Computed values

Na3Cr2MoO6 [C2/m] by r²SCAN+U => magnetisation 0.27 T
CoPdO4 [Imm2] by r²SCAN+U => magnetisation 0.59 T, spin polarisation at Fermi level -88 %
La3Rh6Sb2 [Im-3m] by DFT-r2SCAN => magnetisation 0.025 T, spin polarisation at Fermi level -1 %
K2Ba2NpO6 [C2/m] by r²SCAN+U => magnetisation 0.050 T
Ni3Mn2Nb(PO4)6 [P1] by r²SCAN+U => magnetisation 0.35 T
Rb2NaAmF6 [I4/m] by DFT-r2SCAN => magnetisation 0.39 T
Tl4CrBr7 [C2/m] by r²SCAN+U+rVV10 => magnetisation 0.094 T, spin polarisation at Fermi level 50 %
PuI2Br6 [C2/c] by r²SCAN+rVV10 => magnetisation 0.14 T
SrNi9Zn4 [I4/mcm] by DFT-r2SCAN => magnetisation 0.13 T, spin polarisation at Fermi level -48 %
Rh5PdPt6 [Immm] by DFT-r2SCAN => magnetisation 0.41 T, spin polarisation at Fermi level 22 %
Fr3RbHg2F9 [P-3m1] by DFT-r2SCAN => magnetisation 0.037 T, spin polarisation at Fermi level -100 %
Cs3LaPu2S6 [C2/m] by r²SCAN+rVV10 => magnetisation 0.31 T
Fr2CrI4 [I4/mmm] by r²SCAN+U+rVV10 => magnetisation 0.15 T, spin polarisation at Fermi level 100 %
Fe7Si [I4/mmm] by DFT-r2SCAN => magnetisation 2.22 T, spin polarisation at Fermi level -33 %
La9Sn3N2 [P-3m1] by DFT-r2SCAN => magnetisation 0.088 T, spin polarisation at Fermi level 12 %
Na2LiCeBr6 [P21/c] by r²SCAN+U => magnetisation 0.040 T